First-principles data

Task: estimate the DFT (r2SCAN) result for monoclinic Mg2CuSn (space group P2_1/m).
Answer: shear modulus 26.1 GPa, Young's modulus 68.4 GPa, Poisson ratio 0.31, density 4.90 g/cm³, hydrostatic bulk modulus 57.3 GPa and universal anisotropy index 1.6

Task: estimate the r2SCAN + spin-orbit coupling result for electrons in the conduction band of monoclinic AgIn(SO4)2 (space group C2/m).
Answer: Seebeck coefficient at 600 K (doping 1e+18 per cm³) -494 μV/K, Seebeck coefficient at 600 K (doping 1e+19 per cm³) -298 μV/K and Seebeck coefficient at 600 K (doping 1e+20 per cm³) -124 μV/K

Task: estimate the r2SCAN+rVV10 result for cubic Fr2AuAsCl6 (space group Fm-3m).
Answer: electrons per atom (filled shells, As 4s) 1.9, band centre from the valence band top (filled shells, As 4s) -10.57 eV, electrons per atom (filled shells, As 4p) 2.3, electrons per atom (filled shells, Au 5d) 9.7, band centre from the valence band top (filled shells, Au 5d) -2.89 eV and electrons per atom (filled shells, Cl 3p) 5.5

Task: estimate the DFT (r2SCAN) result for tetragonal NaGdCu2F8 (space group I422).
Answer: magnetic moment 0.42 μB per atom